Computed values

InTe (indium(II) telluride) (#166) by HSE06+D3 => conventional cell volume (hexagonal axes) 439.5 Å³, number of formula units Z 6, volume per atom 36.63 Å³